Calculated properties

Al3As2P (#156)
functional: DFT-PBE
unit-cell volume (6 atoms): 137.7 Å³
volume per atom: 22.95 Å³

Ge4Sc2Y (#71)
functional: DFT-HSE06
unit cell volume: 278.6 Å³
number of formula units Z: 2
volume per atom: 19.90 Å³

CsAuS (Pnma)
functional: HSEsol
cell volume V (12 atoms): 458.2 Å³
volume per atom: 38.18 Å³

Cd3S2Se (Cmc21)
functional: Stillinger-Weber (force field)
cell volume: 618.0 Å³
number of formula units Z: 4